formula & symmetry & case & theory & result \\
\hline
CdKSb & P4/nmm & n-type conduction & HSE06 + spin-orbit coupling & Seebeck coefficient at 300 K (doping 1e+18 per cm³) -240 μV/K; Seebeck coefficient at 300 K (doping 1e+19 per cm³) -192 μV/K; Seebeck coefficient at 300 K (doping 1e+20 per cm³) -47 μV/K \\
Ca$_{4}$N$_{2}$S & Cmcm & holes in the valence band & HSE06 + spin-orbit coupling & Seebeck coefficient at 300 K (doping 1e+18 per cm³) 597 μV/K; Seebeck coefficient at 300 K (doping 1e+19 per cm³) 400 μV/K; Seebeck coefficient at 300 K (doping 1e+20 per cm³) 210 μV/K; Seebeck coefficient at 300 K (doping 1e+21 per cm³) 68 μV/K \\